- ZnNi₈Co₂ (space group C2/m, #12): r²SCAN with spin–orbit coupling spin magnetisation 0.87 T
- GaPt₆Ni₅ (space group Immm, #71): r²SCAN with spin–orbit coupling spin magnetisation 0.44 T
- Co₁₄FeMn (space group Cmmm, #65): r²SCAN with spin–orbit coupling spin magnetisation 2.17 T
- RhCrAs₂ (space group Pmc2₁, #26): r²SCAN with spin–orbit coupling spin magnetisation 0.45 T
- Zn₉Co₂Zr₃ (space group Immm, #71): r²SCAN with spin–orbit coupling spin magnetisation 0.11 T
- IrPdPt6 (space group P4/mmm): r²SCAN with spin–orbit coupling spin magnetisation 0.24 T
- GaCu₂F₆ (space group Pnnm, #58): r²SCAN with spin–orbit coupling spin magnetisation 0.10 T
- Co5Pt6Cu (space group Cmmm): r²SCAN with spin–orbit coupling spin magnetisation 0.92 T
- PdRh₅Fe₂ (space group I4/mmm, #139): r²SCAN with spin–orbit coupling spin magnetisation 0.93 T
- FeNi5 (space group Cmmm): r²SCAN with spin–orbit coupling spin magnetisation 1.20 T
- Co₃Mn₄Cr (space group P4/mmm, #123): r²SCAN with spin–orbit coupling spin magnetisation 1.58 T
- Cr23C6-type Co₂₁Mo₂B₆: r²SCAN with spin–orbit coupling spin magnetisation 1.03 T
- Mg2NbNi9 (space group P4/mmm): r²SCAN with spin–orbit coupling spin magnetisation 0.18 T
- Mn₂ScSiC (space group Cmcm, #63): r²SCAN with spin–orbit coupling spin magnetisation 0.59 T
- Ga₂CuRh₄Co (space group P4/mmm, #123): r²SCAN with spin–orbit coupling spin magnetisation 0.39 T